| Compound | Space group | Theory | Result |
|---|---|---|---|
| OsBe4Si | P-6m2, no. 187 | r2SCAN meta-GGA | cell volume (Z = 2) 111.1 Å³ |
| La2C2S | C2/m, no. 12 | DFT (PBEsol) | cell volume (10 atoms) 197.2 Å³ |
| K2AuAgTe2 | C2/m, no. 12 | PBEsol+D3(BJ) | cell volume 395.9 Å³; number of formula units Z 2 |
| Ca2CdZnSe4 | Pmm2, no. 25 | SOGGA | cell volume 234.5 Å³; number of formula units Z 1; volume per atom 29.31 Å³ |